In₂AlAs₂Sb [I-4m2, tetragonal] by MACE-MPA-0 (machine-learned potential) → C44 32.36 GPa, Poisson's ratio (Hill) 0.314, empirical-model Hv 3.415 GPa, polycrystalline P-wave velocity 4.089 km s⁻¹, S-wave velocity of the polycrystalline material 2.129 km s⁻¹, θ_D^el 230.1 K